formula & symmetry & theory & remark & result \\
\hline
hexagonal TiCrP & P$\bar{6}$2m, #189 & DFT (PBEsol) & - & volume of the conventional unit cell (Z = 3) 111.6 Å³ \\
monoclinic AgMo$_{2}$AsS$_{3}$ & Pm, #6 & r²SCAN+rVV10 & - & conventional cell volume (Z = 1) 136.5 Å³ \\
cubic TaGe & F$\bar{4}$3m, #216 & DFT-LDA & - & cell volume V 187.8 Å³; number of atoms in the cell 8 \\
tetragonal Al$_{7}$P$_{5}$As$_{2}$ & I$\bar{4}$m2, #119 & MACE-MPA-0+D3(BJ) (machine-learned potential) & - & unit cell volume (Z = 2) 583.1 Å³ \\
orthorhombic TiNiH$_{3}$ & Cmcm, #63 & r2SCAN meta-GGA & - & unit cell volume (Z = 4) 136.0 Å³; volume per atom 6.800 Å³ \\
tetragonal In$_{5}$GaP$_{2}$As$_{4}$ & P4mm, #99 & DFT (PBEsol) & - & volume of the unit cell (12 atoms) 255.8 Å³; volume per atom 21.32 Å³ \\
Eu3Fe5O12 & Ia-3d & r²SCAN+D3 & - & unit cell volume (160 atoms) 1928 Å³ \\
rhombohedral InGa$_{2}$AlSb$_{4}$ & R3m, #160 & PET-OMAD-S (machine-learned potential) & - & unit cell volume (hexagonal axes) 723.2 Å³; number of atoms in the cell 24; volume per atom 30.13 Å³ \\
rhombohedral NbVC$_{2}$ & R$\bar{3}$m, #166 & r2SCAN meta-GGA & - & unit cell volume (hexagonal axes) 121.6 Å³; number of formula units Z 3; volume per atom 10.13 Å³ \\
orthorhombic Mg$_{3}$B$_{5}$C & Amm2, #38 & SevenNet-0 (machine-learned potential) & - & cell volume V (Z = 2) 166.4 Å³ \\
rock salt PbSe & Fm$\bar{3}$m, #225 & DFT (PBE) & - & unit cell volume (8 atoms) 240.4 Å³; volume per atom 30.05 Å³ \\
orthorhombic SnSi$_{3}$O$_{8}$ & Cmmm, #65 & DFT-LDA & - & unit cell volume 206.6 Å³; number of formula units Z 2 \\
trigonal Y$_{2}$Pt$_{3}$PdAl$_{2}$ & P3m1, #156 & DFT (PBEsol) & - & unit-cell volume (8 atoms) 145.9 Å³; volume per atom 18.23 Å³ \\
cubic Ag$_{3}$Cu & Pm$\bar{3}$m, #221 & HSE06 hybrid DFT & - & unit cell volume (Z = 1) 65.51 Å³ \\
orthorhombic La$_{2}$YZnS$_{5}$ & Cmc2$_{1}$, #36 & r2SCAN meta-GGA & - & unit cell volume 811.1 Å³; number of atoms in the cell 36 \\
Mg5NbRh6 & P-3m1 & r2SCAN meta-GGA & - & cell volume V 179.5 Å³; number of atoms in the cell 12; volume per atom 14.96 Å³ \\
monoclinic MnGa$_{4}$O$_{8}$ & C2/m, #12 & r2SCAN meta-GGA & - & unit cell volume (26 atoms) 281.8 Å³ \\
monoclinic Rb$_{3}$NbSe$_{3}$Te & Cc, #9 & DFT (PBEsol) & - & unit cell volume 1168 Å³; number of atoms in the cell 32 \\
FeAgO4 & I41/a & OFR2 & - & conventional cell volume (24 atoms) 272.4 Å³ \\
delta′-LiAl3 & Pm-3m & r²SCAN+D3(BJ)-ATM & - & unit cell volume 63.01 Å³; number of formula units Z 1; volume per atom 15.75 Å³ \\
rhombohedral TeSe$_{2}$ & R$\bar{3}$m, #166 & CHGNet 0.3.0+D3(BJ) (machine-learned potential) & doubtful: it relaxed to a cell whose proportions differ from the given one's by over 8% & unit cell volume (hexagonal axes, Z = 3) 232.8 Å³ \\
tetragonal DyIrSi$_{3}$ & I4mm, #107 & r2SCAN meta-GGA & - & unit cell volume (Z = 2) 171.0 Å³; volume per atom 17.10 Å³ \\
rhombohedral NaLiTa$_{2}$O$_{6}$ & R3, #146 & DFT (PBEsol) & - & unit-cell volume (hexagonal axes) 339.9 Å³; number of formula units Z 3 \\
orthorhombic YScIn$_{2}$N$_{4}$ & Pmm2, #25 & PET-OMat-S+D3(BJ) (machine-learned potential) & - & unit-cell volume 102.1 Å³; number of formula units Z 1 \\